* chalcopyrite ZnSiSb2, thulium at the zinc position: r²SCAN+rVV10 with HSE06 band edges (remark: 4f levels left out) (+1/0) donor level above the valence band 0.74 eV, (0/-1) acceptor level above the valence band 0.80 eV, (0/-1) acceptor level below the conduction band 0.38 eV
* cubic Ca6HfO8 (Fm-3m), nitrogen at the oxygen position, site 24e at 0.22 0 0: r²SCAN with HSE06 band edges (0/-1) acceptor level above the valence band 2.40 eV, (0/-1) acceptor level below the conduction band 3.45 eV
* monoclinic BeP2 (beryllium diphosphide) (C2/c), silicon at the phosphorus position, site 4e at 0 0.56 0.25: r²SCAN with HSE06 band edges (0/-1) acceptor level above the valence band 0.25 eV, (0/-1) acceptor level below the conduction band 1.30 eV
* trigonal InSiO3 (P-31m), indium monovacancy: HSE06 (-1/-2) double acceptor level above the valence band 2.27 eV, (-1/-2) double acceptor level below the conduction band 2.09 eV, (-2/-3) triple acceptor level above the valence band 3.33 eV, (-2/-3) triple acceptor level below the conduction band 1.02 eV
* m-hafnium oxide, pair made of sulfur at the oxygen position and an interstitial nitrogen atom: r2SCAN (remark: S_O–N_i(+3) can rearrange into a lower defect; S_O–N_i(+1) can rearrange into a lower defect; S_O–N_i can rearrange into a lower defect; a level of S_O–N_i may be missing) (+3/+1) transition level above the valence band 1.06 eV
* monoclinic NaPbB5O9 (P2_1/c), interstitial hydrogen atom: r²SCAN with HSE06 band edges (+1/-1) transition level above the valence band 3.77 eV, (+1/-1) transition level below the conduction band 2.18 eV
* triclinic Cd(CH4N2S)2(SCN)2·2H2O (P-1), nitrogen monovacancy, site 2i at 0.31 0.15 0.08: r²SCAN+rVV10 with HSE06 band edges (+1/0) donor level above the valence band 2.40 eV, (+1/0) donor level below the conduction band 2.33 eV, (0/-1) acceptor level above the valence band 2.69 eV, (0/-1) acceptor level below the conduction band 2.04 eV, (-1/-2) double acceptor level above the valence band 3.30 eV, (-1/-2) double acceptor level below the conduction band 1.43 eV
* trigonal Ba5Ta4O15 (P-3m1), tantalum interstitial: r²SCAN with HSE06 band edges (remark: further charges may be stable) (+5/+3) transition level above the valence band 3.31 eV, (+5/+3) transition level below the conduction band 1.21 eV, (+3/+2) triple donor level above the valence band 4.32 eV
* Si (silicon), pair made of substitutional nitrogen and substitutional zinc: r2SCAN (0/-1) acceptor level above the valence band 0.09 eV
* HfZrO4 (HZO) (Pc), pair made of silicon at the hafnium position and a hafnium monovacancy, an ordered alloy: HSE06 (remark: the host may rearrange around Si_Hf–v_Hf(0); the host may rearrange around Si_Hf–v_Hf(-1)) (0/-1) acceptor level above the valence band 1.76 eV, (0/-1) acceptor level below the conduction band 3.82 eV
* monoclinic CdSbP (C2), phosphorus monovacancy: HSE06 (+1/0) donor level above the valence band 0.71 eV, (+1/0) donor level below the conduction band 0.00 eV
* defect chalcopyrite CdAl2Te4 (I-4), Si on Al's site, site 2b at 0 0 0.5: HSE06 (+1/0) donor level above the valence band 1.84 eV, (+1/0) donor level below the conduction band 0.74 eV, (0/-1) acceptor level above the valence band 1.97 eV, (0/-1) acceptor level below the conduction band 0.60 eV